DFT results

When tetragonal Ru₂NbAl (space group #123) is calculated with DFT (r2SCAN), the ruthenium 4d density of states at the Fermi energy per eV per ruthenium atom is 0.10, the niobium 4d density of states at the Fermi energy per eV per niobium atom is 0.18 and the aluminum 3p density of states at the Fermi energy per eV per aluminum atom is 0.035.
We ran r2SCAN+rVV10 shifted to the HSE06 gap on monoclinic CsAuTe₃ (space group #15) and found that its RI at 589 nm (25° from the c axis) is 3.71, its refractive index along the b axis at 589 nm is 3.36 and its n(589 nm) at 12° from the a axis is 3.46.
When a fluorine-on-sulfur substitution (F_S) in 1T-platinum(IV) sulfide (space group #164) is calculated with r2SCAN+rVV10 with HSE06 band edges, the unpaired electron number in the q = +1 state is 0.00 and the unpaired electron number in the q = 0 state is 1.
When tetragonal strontium orthogermanate (space group #139) is calculated with DFT (r2SCAN), the effective hole mass parallel to the ab plane is 2.8 m_e and the hole effective mass along c is 1.0 m_e.
We ran DFT (r2SCAN) on orthorhombic Nb₂Ni₃B₂ (space group #65) and found that its bare intraband plasma frequency ħω_p is 3.34 eV, its lowest principal unscreened plasma frequency is 2.07 eV, its ħω of the lowest plasmon is 19.97 eV, its localized surface plasmon resonance quality factor −ε_1/ε_2 at 633 nm is 0.03, its solar absorptivity of the opaque material is 39 % and its luminous transmittance of a 10 nm thick film is 19 %.
We ran DFT (r2SCAN) on PuSi (space group Pnma) and found that its N(E_F) is 0.40 per eV per atom.
When a film of Ti (0001) on rhombohedral perovskite-type LaAlO₃ (112̄0) is calculated with r2SCAN+rVV10 (remark: the interface didn't stay intact), the equilibrium interface separation d_eq is 1.04 Å.
We ran r2SCAN with HSE06 band edges on La on Ca's site in CaBi2HfO6 (space group R3) (in the growth that favours it most) and found that its formation energy in the +1 charge state with the Fermi level at the valence band maximum is -1.61 eV, its formation energy in the 0 charge state with the Fermi level at the valence band maximum is 1.65 eV and its formation energy in the -1 charge state with the Fermi level at the valence band maximum is 4.62 eV.
We ran r2SCAN+rVV10 on orthorhombic Ba₃PdAs₄ (space group #71) and found that its ε_1 at 633 nm is 9.3 and its imaginary dielectric function ε_2(633 nm) is 8.6.
We ran band alignment in G0W0 (on r2SCAN's bands) on the (010) orthorhombic tungsten(VI) oxide surface (space group #62) and found that its surface G0W0 ionization potential is 9.85 eV and its EA (G0W0, most stable surface) is 7.05 eV. In the lab, WO3 (P21/c) shows a surface electron affinity of 6.4 eV.
When hexagonal CeZnSn (space group #194) is calculated with DFT (r2SCAN), the volume dependence of the magnetic moment, ∂ln m/∂ln V is 0.23 and the bulk modulus is 60.1 GPa.
When tetragonal TiNbMoZn (space group #99) ([001] axis strained uniaxially by -1%) is calculated with hybrid DFT (HSE06), the mean density of states in a window of roughly ±0.2 eV centred on E_F is 0.635 states/eV per atom, the mean Fermi speed is 3.538 10⁵ m/s, the total energy per atom referenced to zero strain is 0.731 meV/atom and the σ (uniaxial, tension positive) is -1.654 GPa.
We ran r2SCAN + SOC on electrons in the conduction band of monoclinic caesium hydrogen selenate (space group #14) and found that its thermopower at 900 K for a doping level of 1e+18 cm⁻³ is -572 μV K⁻¹, its thermopower at 900 K for a doping level of 1e+19 cm⁻³ is -374 μV K⁻¹ and its thermopower at 900 K for a doping level of 1e+20 cm⁻³ is -187 μV K⁻¹.
We ran DFT (r2SCAN) on a lead-on-copper substitution (Pb_Cu) in orthorhombic CuInSSe (space group #24) (1 out of 8) and found that its ΔE_sub is 1.55 eV.
When Ti4GeSi7 (space group I212121) is calculated with DFT (r2SCAN), the stiffness coefficient c44 is 110 GPa, the stiffness coefficient c55 is 118 GPa and the stiffness coefficient c66 is 79.1 GPa.
When Pb3CdSSe3 (space group P4mm) (+1% biaxial strain in the (001) plane) is calculated with vdW-DF2, the total energy per atom referenced to zero strain is 1.699 meV/atom and the average in-plane stress (σ_xx + σ_yy)/2 (tensile > 0) is 0.918 GPa.
When a molybdenum-on-tin substitution (Mo_Sn) in tetragonal Cu₂HgSnTe₄ (space group #121) (1 out of 4) is calculated with DFT-LDA (remark: doubtful: it includes the strain energy of another functional's geometry), the ΔE_sub is 1.89 eV.
We ran DFT (r2SCAN) on TlH2PO4 (space group P-1) and found that its energy above the hull (EAH) is 0.0 meV/atom, its crystal binding energy relative to isolated atoms is 4.36 eV/atom, its D_calc is 4.77 g/cm³ and its formation energy E_f calculated with spin–orbit coupling (SOC) is -1.643 eV/atom. In the lab, TlH2PO4 (monoclinic, P21/c) shows a density of 4.726 g/cm³.
When VPSe (space group Immm) (+2.25% biaxial strain in the (001) plane) is calculated with DFT (r2SCAN), the magnetic moment per atom is 0.27 μB per atom.
When NiAs-type niobium monosulfide (under 5 GPa pressure) is calculated with HSE12s, the calculated VBM–CBM gap is 0.00 eV.
We ran hybrid DFT (HSE06) on BaCaZn2Ga2 (space group P-3m1) and found that its atomic volume is 24.9 Å3/atom.
When orthorhombic FeUSe₃ (space group #63) is calculated with DFT (r2SCAN), the electron effective mass is 9.50 m_e.
We ran DFT (r2SCAN) on orthorhombic Sc₅In₂Te₂ (space group #64) and found that its compression modulus is 69 GPa.
We ran r2SCAN with HSE06 band edges on B on Si's site in Al2SiO5 (space group Pnnm) and found that its no-phonon line energy for electron trapping by the defect in charge state 0 is 4.59 eV, its structural relaxation energy after a defect of charge 0 captures an electron is 1.69 eV, its mean phonon energy E_ph for capture of an electron by the 0 charge state is 83 meV, its lower-bound Huang-Rhys factor for capture of an electron by the defect with charge 0 is 20.2, its classical ΔE_b for nonradiative electron capture at charge 0 is 1.25 eV and its emission peak energy for radiative electron capture in charge state 0 is 2.90 eV.
When orthorhombic chromium uranate (space group #60) is calculated with r2SCAN+U, the compression modulus is 194 GPa.
We ran r2SCAN with HSE06 band edges on a fluorine-on-oxygen substitution (F_O) in berlinite (aluminium phosphate) (space group #152) (6c site (0.12, 0.71, 0.27), most favorable growth conditions for this defect) and found that its formation energy with the Fermi level at midgap is 1.80 eV.
When triclinic C₁₅H₁₀Br₂ClHgN₃O (space group #2) is calculated with r2SCAN+rVV10, the N–H nearest-neighbor distance is 1.02 Å, the C–H nearest-neighbor distance is 1.08 Å, the C–O nearest-neighbor distance is 1.23 Å, the C–N nearest-neighbor distance is 1.32 Å, the NN C–C separation is 1.37 Å and the C–Cl nearest-neighbor distance is 1.74 Å.
When tetragonal La₂Pd₄ZnSn₃ (space group #115) is calculated with DFT (r2SCAN), the interband ε_2 at 0.5 eV is 92, the interband ε_2 at 0.75 eV is 36, the interband ε_2 at 1 eV is 22, the interband ε_2 at 1.25 eV is 18, the interband ε_2 at 1.5 eV is 14 and the interband ε_2 at 2 eV is 13.
When monoclinic Th₈HfS₁₇ (space group #12) is calculated with DFT (r2SCAN), the mean atoms-in-molecules (AIM) charge on Th is 2.36 e, the mean atoms-in-molecules (AIM) charge on Hf is 2.08 e and the mean atoms-in-molecules (AIM) charge on S is -1.23 e.
When hexagonal V₂InC (space group #194) is calculated with DFT (r2SCAN), the N(E_F) is 0.60 per eV per atom.
We ran HLE17 on orthorhombic Na₂FeBr₄ (space group #65) (parallel spins) and found that its magnetic moment per atom is 0.57 μB per atom.
When electrons in the conduction band of tetragonal SrZnCl₄ (space group #88) is calculated with HSE06 + SOC, the thermopower at 300 K for a doping level of 1e+18 cm⁻³ is -377 μV K⁻¹, the thermopower at 300 K for a doping level of 1e+19 cm⁻³ is -189 μV K⁻¹, the thermopower at 300 K for a doping level of 1e+20 cm⁻³ is -57 μV K⁻¹ and the thermopower at 300 K for a doping level of 1e+21 cm⁻³ is -51 μV K⁻¹.